First-principles data

| compound | space group | method | result |
|---|---|---|---|
| orthorhombic Ca₂CuAu₃ | #69 | r2SCAN | convex hull distance ΔE_hull 47 meV/atom; E_coh 3.68 eV/atom; DOS at the Fermi level 0.30 per eV per atom; band value of the electronic specific heat coefficient 4.32 mJ/(mol K²); crystallographic density Dx 9.33 g/cm^3; formation energy with SOC -0.629 eV/atom |
| monoclinic Y₄FePd | #15 | r2SCAN | convex hull distance ΔE_hull 118 meV/atom; E_coh 4.41 eV/atom; DOS at the Fermi level 0.80 per eV per atom; band value of the electronic specific heat coefficient 11.28 mJ/(mol K²); crystallographic density Dx 5.50 g/cm^3 |
| TaCoRuAl | F-43m | r2SCAN | convex hull distance ΔE_hull 73 meV/atom; E_coh 6.24 eV/atom; DOS at the Fermi level 0.30 per eV per atom; band value of the electronic specific heat coefficient 2.80 mJ/(mol K²); crystallographic density Dx 10.98 g/cm^3; formation energy with SOC -0.596 eV/atom |
| hexagonal Y₃Mg₃Rh₂Zn | #189 | r2SCAN | convex hull distance ΔE_hull 30 meV/atom; E_coh 3.83 eV/atom; DOS at the Fermi level 0.60 per eV per atom; band value of the electronic specific heat coefficient 12.69 mJ/(mol K²); crystallographic density Dx 5.34 g/cm^3 |
| orthorhombic Y₃Ru₂Zn₉ | #71 | r2SCAN | convex hull distance ΔE_hull 20 meV/atom; E_coh 3.08 eV/atom; DOS at the Fermi level 0.61 per eV per atom; band value of the electronic specific heat coefficient 20.0 mJ/(mol K²); crystallographic density Dx 7.24 g/cm^3 |
| orthorhombic K₂MnS₃ | #63 | r2SCAN+rVV10 | convex hull distance ΔE_hull 53 meV/atom; E_coh 3.54 eV/atom; DOS at the Fermi level 0.06 per eV per atom; band value of the electronic specific heat coefficient 0.90 mJ/(mol K²); crystallographic density Dx 2.57 g/cm^3 |
| monoclinic V₆NS₂ | #12 | r2SCAN | convex hull distance ΔE_hull 147 meV/atom; E_coh 5.11 eV/atom; DOS at the Fermi level 0.71 per eV per atom; band value of the electronic specific heat coefficient 15.12 mJ/(mol K²); crystallographic density Dx 5.98 g/cm^3 |
| tetragonal Ag₆CrSiO₈ | #141 | r2SCAN | convex hull distance ΔE_hull 0.0 meV/atom; E_coh 4.15 eV/atom; DOS at the Fermi level 0.04 per eV per atom; band value of the electronic specific heat coefficient 1.4 mJ/(mol K²); crystallographic density Dx 6.45 g/cm^3 |
| tetragonal V₄CoRh₄ | #139 | r2SCAN | convex hull distance ΔE_hull 104 meV/atom; E_coh 5.31 eV/atom; DOS at the Fermi level 0.89 per eV per atom; band value of the electronic specific heat coefficient 18.81 mJ/(mol K²); crystallographic density Dx 9.42 g/cm^3 |
| trigonal HfZrCSe | #164 | r2SCAN | convex hull distance ΔE_hull 1 meV/atom; E_coh 6.90 eV/atom; DOS at the Fermi level 0.17 per eV per atom; band value of the electronic specific heat coefficient 1.60 mJ/(mol K²); crystallographic density Dx 9.26 g/cm^3; formation energy with SOC -1.347 eV/atom |
| CoPd5P | P4/mmm | r2SCAN | convex hull distance ΔE_hull 16 meV/atom; E_coh 4.39 eV/atom; DOS at the Fermi level 0.28 per eV per atom; band value of the electronic specific heat coefficient 4.62 mJ/(mol K²); crystallographic density Dx 10.09 g/cm^3 |
| monoclinic Ag₈In₃ | #12 | r2SCAN | convex hull distance ΔE_hull 9 meV/atom; E_coh 2.79 eV/atom; DOS at the Fermi level 0.27 per eV per atom; band value of the electronic specific heat coefficient 7.2 mJ/(mol K²); crystallographic density Dx 9.86 g/cm^3 |
| orthorhombic ScZr₂Pt | #71 | r2SCAN | convex hull distance ΔE_hull 127 meV/atom; E_coh 5.88 eV/atom; DOS at the Fermi level 0.62 per eV per atom; band value of the electronic specific heat coefficient 5.88 mJ/(mol K²); crystallographic density Dx 8.64 g/cm^3; formation energy with SOC -0.602 eV/atom |
| tetragonal Sc₂MgMnC | #123 | r2SCAN | convex hull distance ΔE_hull 23 meV/atom; E_coh 4.46 eV/atom; DOS at the Fermi level 0.60 per eV per atom; band value of the electronic specific heat coefficient 7.10 mJ/(mol K²); crystallographic density Dx 3.54 g/cm^3 |
| DyRu2Ge2 | I4/mmm | r2SCAN | convex hull distance ΔE_hull 0.0 meV/atom; DOS at the Fermi level 0.43 per eV per atom; band value of the electronic specific heat coefficient 5.10 mJ/(mol K²); crystallographic density Dx 9.65 g/cm^3 |
| tetragonal CrCo₃Ni₁₂ | #123 | r2SCAN | convex hull distance ΔE_hull 31 meV/atom; E_coh 4.57 eV/atom; DOS at the Fermi level 1.06 per eV per atom; band value of the electronic specific heat coefficient 39.8 mJ/(mol K²); crystallographic density Dx 9.00 g/cm^3 |
| tetragonal Ti₄NbAl₃ | #123 | r2SCAN | convex hull distance ΔE_hull 25 meV/atom; E_coh 4.85 eV/atom; DOS at the Fermi level 0.45 per eV per atom; band value of the electronic specific heat coefficient 8.56 mJ/(mol K²); crystallographic density Dx 4.63 g/cm^3 |
| Rb2Pa3UO12 | R-3m | r2SCAN | convex hull distance ΔE_hull 126 meV/atom; E_coh 6.58 eV/atom; DOS at the Fermi level 0.52 per eV per atom; band value of the electronic specific heat coefficient 22.3 mJ/(mol K²); crystallographic density Dx 5.92 g/cm^3; formation energy with SOC -3.286 eV/atom |
| La2Pt9Ga16 | Immm | r2SCAN | convex hull distance ΔE_hull 10 meV/atom; E_coh 4.65 eV/atom; DOS at the Fermi level 0.31 per eV per atom; band value of the electronic specific heat coefficient 20.0 mJ/(mol K²); crystallographic density Dx 11.2 g/cm^3; formation energy with SOC -0.770 eV/atom |
| orthorhombic Gd₂Rh₂Pb | #65 | r2SCAN | convex hull distance ΔE_hull 5 meV/atom; E_coh 5.08 eV/atom; DOS at the Fermi level 0.61 per eV per atom; band value of the electronic specific heat coefficient 7.20 mJ/(mol K²); crystallographic density Dx 10.62 g/cm^3; formation energy with SOC -0.740 eV/atom |
| hexagonal Sc₂Co₁₂As₇ | #174 | r2SCAN | convex hull distance ΔE_hull 48 meV/atom; E_coh 4.40 eV/atom; DOS at the Fermi level 0.37 per eV per atom; band value of the electronic specific heat coefficient 18.3 mJ/(mol K²); crystallographic density Dx 8.14 g/cm^3 |
| orthorhombic ZrIrGa | #62 | r2SCAN | convex hull distance ΔE_hull 21 meV/atom; E_coh 6.13 eV/atom; DOS at the Fermi level 0.49 per eV per atom; band value of the electronic specific heat coefficient 3.51 mJ/(mol K²); crystallographic density Dx 11.34 g/cm^3; formation energy with SOC -0.908 eV/atom |
| rhombohedral Hf₂Pt₃Au₃ | #155 | r2SCAN | convex hull distance ΔE_hull 79 meV/atom; E_coh 5.77 eV/atom; DOS at the Fermi level 0.41 per eV per atom; band value of the electronic specific heat coefficient 7.68 mJ/(mol K²); crystallographic density Dx 18.24 g/cm^3; formation energy with SOC -0.758 eV/atom |
| rhombohedral Sc₄PdCu₂Zn | #166 | r2SCAN | convex hull distance ΔE_hull 2 meV/atom; E_coh 4.15 eV/atom; DOS at the Fermi level 0.57 per eV per atom; band value of the electronic specific heat coefficient 10.72 mJ/(mol K²); crystallographic density Dx 5.65 g/cm^3 |
| tetragonal LaAl₁₂ | #139 | r2SCAN | convex hull distance ΔE_hull 23 meV/atom; E_coh 3.74 eV/atom; DOS at the Fermi level 0.41 per eV per atom; band value of the electronic specific heat coefficient 12.5 mJ/(mol K²); crystallographic density Dx 3.33 g/cm^3 |
| orthorhombic MgAg₈Sn₂ | #71 | r2SCAN | convex hull distance ΔE_hull 58 meV/atom; E_coh 2.82 eV/atom; DOS at the Fermi level 0.31 per eV per atom; band value of the electronic specific heat coefficient 8.1 mJ/(mol K²); crystallographic density Dx 8.79 g/cm^3; formation energy with SOC 0.012 eV/atom |
| Nb5Cr4Al | P4/mmm | r2SCAN | convex hull distance ΔE_hull 192 meV/atom; E_coh 4.88 eV/atom; DOS at the Fermi level 0.59 per eV per atom; band value of the electronic specific heat coefficient 14.0 mJ/(mol K²); crystallographic density Dx 7.61 g/cm^3 |
| monoclinic Y₃CoSn | #11 | r2SCAN | convex hull distance ΔE_hull 43 meV/atom; E_coh 4.54 eV/atom; DOS at the Fermi level 0.44 per eV per atom; band value of the electronic specific heat coefficient 5.20 mJ/(mol K²); crystallographic density Dx 5.72 g/cm^3; formation energy with SOC -0.470 eV/atom |
| cubic TiNbMnCo | #216 | r2SCAN | convex hull distance ΔE_hull 75 meV/atom; E_coh 4.92 eV/atom; DOS at the Fermi level 0.53 per eV per atom; band value of the electronic specific heat coefficient 4.96 mJ/(mol K²); crystallographic density Dx 7.69 g/cm^3 |
| tetragonal MgZnGaAl₂ | #107 | r2SCAN | convex hull distance ΔE_hull 36 meV/atom; E_coh 2.70 eV/atom; DOS at the Fermi level 0.21 per eV per atom; band value of the electronic specific heat coefficient 2.50 mJ/(mol K²); crystallographic density Dx 3.94 g/cm^3 |
| Sr2Pd6SnP | R-3m | r2SCAN | convex hull distance ΔE_hull 50 meV/atom; E_coh 4.20 eV/atom; DOS at the Fermi level 0.46 per eV per atom; band value of the electronic specific heat coefficient 10.7 mJ/(mol K²); crystallographic density Dx 7.45 g/cm^3; formation energy with SOC -0.713 eV/atom |
| YRu2Si2 | I4/mmm | r2SCAN | convex hull distance ΔE_hull 0.0 meV/atom; E_coh 6.18 eV/atom; DOS at the Fermi level 0.42 per eV per atom; band value of the electronic specific heat coefficient 4.95 mJ/(mol K²); crystallographic density Dx 6.97 g/cm^3 |